DFT results

Mg3Nb6O11 [P-3m1] | r2SCAN+U | heat of formation -2.8 eV atom⁻¹
HfCu3 [Pm-3m] | vdW-DF-cx (remark: doubtful: it includes the strain energy of another functional's geometry) | heat of formation 0.1 eV atom⁻¹